orthorhombic LiBaLuSe3 [Cmcm]; r2SCAN+rVV10; volume 25.3 Å³/atom